Calculated properties

Compound; Space group; Functional; Unit cell volume [Å³]; Number of formula units Z
AsGaNa; C2/m; PET-MAD-S 1.6 (machine-learned potential); 277.2; 4